{"compound": "ZnMnP2O7", "space_group": "P-1", "method": "HSE06 hybrid DFT", "calculated E_gap [eV]": 5.0}